{"compound": "Mo2P", "space_group": "Pnnm", "system": "(421) surface", "method": "RPBE", "remark": "on (421), next to Mo", "RPBE activation energy for N2* dissociation [eV]": 0.61, "E_ads(dissociated N2, adjacent fragments, RPBE) [eV]": -2.89}